formula	symmetry	system	method	result
CaCu2SiS4	I-42m, tetragonal	-	PBEsol	lowest Γ-point phonon frequency excluding acoustic modes (imaginary reported as negative) 57.30 cm⁻¹; direction-averaged optical dielectric constant 7.068; isotropically averaged refractive index n(λ → ∞) 2.659; ne − no -0.103
CsRbMg3SiAs4	P2, monoclinic	sheared by +4.5% between the [010] and [100] axes	PBEsol	lowest Γ-point phonon frequency excluding acoustic modes (imaginary reported as negative) 41.23 cm⁻¹
LaAuZn2Ge	Imm2	-	PET-OMat-S (machine-learned potential)	lowest Γ-point phonon frequency excluding acoustic modes (imaginary reported as negative) 43.10 cm⁻¹
SrPd2Au4	I4/mmm, tetragonal	-	PBEsol	lowest Γ-point phonon frequency excluding acoustic modes (imaginary reported as negative) 47.78 cm⁻¹; phonon-limited basal-plane resistivity at 300 K 9.812 micro-ohm cm; e-ph resistivity at 300 K (I ∥ c) 20.54 micro-ohm cm; electron-phonon interaction constant lambda 0.158; electron mean free path at 300 K 19.72 nm
Gd3O2F4	I4/mmm, tetragonal	-	r2SCAN	lowest Γ-point phonon frequency excluding acoustic modes (imaginary reported as negative) 79.22 cm⁻¹
BVO4	I41/amd, tetragonal	-	LDA	lowest Γ-point phonon frequency excluding acoustic modes (imaginary reported as negative) 131.4 cm⁻¹
Ga6As5Sb	P3m1, trigonal	-	GFN1-xTB (tight binding)	lowest Γ-point phonon frequency excluding acoustic modes (imaginary reported as negative) 25.23 cm⁻¹
NaGeCl3	R3c	+1.5% biaxial strain in the (0001) plane	GAM	lowest Γ-point phonon frequency excluding acoustic modes (imaginary reported as negative) 44.67 cm⁻¹; direction-averaged optical dielectric constant 2.786; isotropically averaged refractive index n(λ → ∞) 1.669; ne − no -0.030
NiInAs	P4/nmm, tetragonal	-	PBEsol	lowest Γ-point phonon frequency excluding acoustic modes (imaginary reported as negative) -28.07 cm⁻¹
Gd2Mn2Si5Ge	Amm2	-	PET-OMat-S (machine-learned potential)	lowest Γ-point phonon frequency excluding acoustic modes (imaginary reported as negative) 87.74 cm⁻¹
KNaPH	P3m1, trigonal	-	r2SCAN	lowest Γ-point phonon frequency excluding acoustic modes (imaginary reported as negative) 81.69 cm⁻¹; direction-averaged optical dielectric constant 4.242; isotropically averaged refractive index n(λ → ∞) 2.059
CaNiN	P42/mmc	-	LDA	lowest Γ-point phonon frequency excluding acoustic modes (imaginary reported as negative) 124.4 cm⁻¹